Computed values

| compound | space group | system | functional | remark | result |
|---|---|---|---|---|---|
| tetragonal Cs2PbF2Cl4 | I4/mmm | - | SCAN | - | effective mass of electrons 0.80 mₑ |
| monoclinic Cs2NiFeO4 | C2 | - | r2SCAN+U | - | volumetric mass density 5.10 g/cm³; ΔE vs. competing phases 37 meV/atom |
| hexagonal Co3Ga | P63/mmc | - | DFT-r2SCAN | - | interband contribution to ε2 at 0.5 eV 77; interband contribution to ε2 at 0.75 eV 53; interband contribution to ε2 at 1 eV 29; interband contribution to ε2 at 1.25 eV 29; interband contribution to ε2 at 1.5 eV 22; interband contribution to ε2 at 2 eV 18 |
| tetragonal Sr2Au3ZnGe4 | P-4m2 | - | PBEsol + spin-orbit coupling | - | electron-phonon interaction constant λel-ph 0.59; relative contribution of the three lowest phonon branches to λ 25 %; superconducting transition temperature 1.4 K; anisotropic Tc 1.4 K; McMillan superconducting critical temperature 1.6 K; superconducting transition temperature from the Allen–Dynes formula 1.7 K |
| tetragonal LaY2GaN | P4/mmm | - | DFT-r2SCAN | metallic, and in good metals electrons carry most of the heat | bulk-to-shear modulus ratio 1.47; vl 5.28 km s⁻¹; shear sound velocity 3.15 km s⁻¹; Debye sound velocity vD 3.49 km s⁻¹; Debye temperature θD 366 K; minimal lattice thermal conductivity (k_min) 0.80 W/(m K) |
| triclinic In5Te | P-1 | (101) surface plane | r2SCAN+rVV10 | - | surface energy γ 0.47 J m-2 |
| monoclinic Sr7Mn4O15 | P21/c | for T = 600 K | r2SCAN+U | - | lattice contribution to the thermal conductivity parallel to a 1.1 W/(m K); b-axis lattice thermal conductivity 1.2 W/(m K); lattice thermal conductivity along the c axis 1.4 W/(m K) |
| tetragonal Nb3B2 | P4/mbm | dilute Zr-on-Nb substitution | DFT-r2SCAN | with a chemical potential of -0.16 eV for the replaced atom | enthalpy of solution from the pure element 0.28 eV |
| hexagonal Lu2InC | P63/mmc | - | DFT-r2SCAN | - | volumetric mass density 9.45 g/cm³; ΔE vs. competing phases 19 meV/atom; crystal binding energy relative to isolated atoms 5.26 eV/atom; total density of states (TDOS) at EF 0.38 per eV per atom |
| cubic TlF | Fm-3m | (110) surface plane | r2SCAN+rVV10 | perhaps lowered by a distortion | surface energy γ 0.21 J m-2 |
| tetragonal HfMnGa2 | P4/mmm | - | DFT-r2SCAN | - | magnitude of CQ(Mn) 54.6 MHz; highest Mn NQR frequency 16.4 MHz; main component Vzz of the EFG tensor at Ga 7.69 ×10²¹ V/m²; Ga quadrupolar asymmetry parameter ηQ 0.88; magnitude of CQ(Ga) 31.8 MHz; highest Ga NQR frequency 17.8 MHz |
| monoclinic Ba2Cu3ZnF14 | C2/c | - | r2SCAN shifted to the HSE06 gap | - | theoretical absorption onset relative to the band gap 0.00 eV; optical absorption edge at 10 μm⁻¹ (direct transitions only) 2.03 eV; ideal solar cell efficiency η (thickness L = 0.5 μm, direct absorption) 14.3 % |